Simulation summary

Compound, Symmetry, Case, Theory, Result
Fe4CoIrSi2, P-4m2, -, DFT-r2SCAN, shear modulus 94.6 GPa; Young's modulus 249 GPa; Poisson ratio 0.32; density 9.58 g/cm³; hydrostatic bulk modulus 227 GPa; universal anisotropy index 1.4
CrB-type MnB, -, at 300 K, DFT-r2SCAN, frequency below which heat is carried (50%) 163 cm-1; frequency below which heat is carried (90%) 236 cm-1
Rb2PtPo2, Immm, -, r2SCAN with spin–orbit coupling, valence spin splitting 0.00 meV; valence spin splitting coefficient α 0.00 eV Å; conduction spin splitting 0.00 meV; conduction spin splitting coefficient α 0.00 eV Å
Ag2ZnPtS4, P3m1, -, r2SCAN+rVV10, net moment 0.00 μB/atom
VCoGe, F-43m, at 600 K, DFT-r2SCAN, lattice thermal conductivity 16 W/(m K); isotopically pure lattice thermal conductivity 16 W/(m K); lattice thermal conductivity in 100 nm grains 11 W/(m K); lattice thermal diffusivity 5.3 mm²/s; isochoric heat capacity 2.95 MJ/(m³ K); heat capacity weighted anharmonic linewidth percent of frequency 0.72
Ba6Ni25S27, Pm-3m, -, DFT-r2SCAN, elastic constant (C11) 94.6 GPa; elastic constant (C12) 53.1 GPa
RhPdBi2, P-3m1, -, DFT-r2SCAN, field gradient Vzz (Bi) 16.5 ×10²¹ V/m²; field gradient's asymmetry (Bi) 0.00; quadrupole coupling size (Bi) 169 MHz; highest NQR line (Bi) 28.1 MHz
Tl4Nd3DyS8, R-3m, -, r2SCAN+rVV10, distance to the next valence band 0.61 eV
polar orthorhombic ZrO2, -, lanthanum-on-zirconium substitution, "r2SCAN, against HSE06's band edges", "defect's acceptor level, above the valence-band top 0.87 eV; defect's deepest level, from the nearer band edge 0.87 eV"
C16H18N4Na2O12V2, P-1, -, r2SCAN+rVV10, shear modulus 7.7 GPa; Young's modulus 20.1 GPa; Poisson ratio 0.31; density 1.88 g/cm³; hydrostatic bulk modulus 16.2 GPa; universal anisotropy index 5.1
SrPdCuAl, R3m, -, DFT-r2SCAN, shear modulus 26.3 GPa; Young's modulus 69.0 GPa; Poisson ratio 0.31; density 5.40 g/cm³; hydrostatic bulk modulus 59.1 GPa; universal anisotropy index 1.2
Pb2MgSnCl8, P2/m, -, r2SCAN+rVV10, energy above hull 76 meV/atom; cohesive energy 3.35 eV/atom; density 4.10 g/cm³; formation energy with spin-orbit coupling -1.462 eV/atom